Simulation summary

Calculations on rhombohedral Na4HgAs2 [R-3m] with r2SCAN+rVV10 yield an energy above hull of 0.0 meV/atom, a cohesive energy of 2.12 eV/atom, a density of 3.80 g/cm³ and a formation energy with spin-orbit coupling of -0.506 eV/atom.
With r2SCAN+rVV10 with HSE06 band edges, we obtain for P-3m1 CaZn2As2(0001) on Fd-3m C(110) a valence offset (film less substrate) of 1.07 eV and a conduction offset (film less substrate) of -3.02 eV.
With PBE0, we obtain for Lu17Al6MoO36 [P1] a volume of 12.4 Å³/atom.
With PET-OMat-S (machine-learned potential), we obtain for tetragonal In2AlNAs2 [I-4m2] an elastic constant C44 of 41.40 GPa, a Poisson's ratio (Hill average) of 0.288, a Vickers hardness (empirical estimate) of 5.194 GPa, a longitudinal speed of sound in a polycrystal of 4.727 km/s, a transverse speed of sound in a polycrystal of 2.580 km/s and an elastic Debye temperature of 303.4 K.
Calculations on rhombohedral octalithium stannate [R-3] with DFT-r2SCAN yield a strongest infrared line of 563 cm-1, a strongest infrared line's intensity of 2030 km/mol, a total infrared intensity of 7798 km/mol and a highest polar longitudinal frequency of 766 cm-1.
With TASK, we obtain for monoclinic Al2SeSCl2 [Pm] (+1.2% uniaxial strain along [010]) an onset of strong absorption (10 per μm) of 6.200 eV, a reflectance at 589 nm of 8.879 %, a refractive index at 589 nm of 1.849, an extinction coefficient at 589 nm of 0.000, a refractive index at 193 nm of 2.546 and an extinction coefficient at 193 nm of 0.191.
Calculations on tetragonal Ag2BiGaS4 [I-42m] (on the lattice of Ag2InGaS4) with CAM-B3LYP yield a calculated smallest direct gap of 4.687 eV.
With DFT-r2SCAN, we obtain for stenonite (Sr2Al(CO3)F5) a rms displacement at 298 K (Sr, a) of 0.089 Å, a rms displacement at 298 K (Sr, b) of 0.092 Å, a rms displacement at 298 K (Sr, c) of 0.087 Å, a rms displacement at 298 K (Al, a) of 0.079 Å, a rms displacement at 298 K (Al, b) of 0.090 Å and a rms displacement at 298 K (Al, c) of 0.073 Å.
With DFT-r2SCAN, we obtain for Zr2AgAu [P4mm] a shear modulus of 56.4 GPa, a Young's modulus of 147 GPa, a Poisson ratio of 0.31, a density of 10.1 g/cm³, a hydrostatic bulk modulus of 127 GPa and a universal anisotropy index of 0.61.
With DFT-HSE06, we obtain for triclinic KTl2MnBr6 [P-1] a calculated band gap of 0.93 eV.
Calculations on conduction electrons in cubic Cs2RbYF6 [Fm-3m] with HSE06 + spin-orbit coupling yield a Seebeck coefficient at 300 K (doping 1e+18 per cm³) of -399 μV/K, a Seebeck coefficient at 300 K (doping 1e+19 per cm³) of -208 μV/K and a Seebeck coefficient at 300 K (doping 1e+20 per cm³) of -66 μV/K.
Calculations on tetragonal LaPt3Ga4 [P4/mmm] with DFT-r2SCAN yield a states at the Fermi level per eV per atom of its element (La 5d) of 0.70, a states at the Fermi level per eV per atom of its element (La 4f) of 0.11, a states at the Fermi level per eV per atom of its element (Pt 5d) of 0.27, a states at the Fermi level per eV per atom of its element (Ga 4s) of 0.067 and a states at the Fermi level per eV per atom of its element (Ga 4p) of 0.39.
With DFT-r2SCAN, we obtain for HfZrO4 [P-4m2] an electrons per atom (filled shells, Hf 5d) of 1.6, a band centre from the valence band top (filled shells, Hf 5d) of -3.18 eV, an electrons per atom (filled shells, Zr 4d) of 1.7, a band centre from the valence band top (filled shells, Zr 4d) of -3.11 eV, an electrons per atom (filled shells, O 2p) of 4.9 and a band centre from the valence band top (filled shells, O 2p) of -2.14 eV.
Calculations on A15 V3Sn [Pm-3n] (+0.5% biaxial strain in the (001) plane) with DFT-PBEsol yield a lowest optical phonon at the zone centre (negative if imaginary) of 90.31 cm⁻¹.
Calculations on the (10-10) surface of HfAl4C4 [P-3m1] (ending in HfAl2C2 over Al4C4) with DFT-r2SCAN yield a surface energy of 2.56 J/m2.
Calculations on the (111) surface of monoclinic yttrium dititanate [C2/m] (O-terminated, with O and Y beneath, from the bulk band edges) with DFT-HSE06 yield a surface electron affinity of 1.64 eV.